1. Y<sub>2</sub>C<sub>3</sub>N<sub>6</sub> (space group C2/m), (001) biaxial strain, ε = +2.4%: r²SCAN lowest optical phonon frequency at Γ (imaginary shown as negative) 103.0 cm⁻¹, direction-averaged optical dielectric constant 4.110, n<sub>avg</sub> (long-wavelength limit, mean over directions) 2.027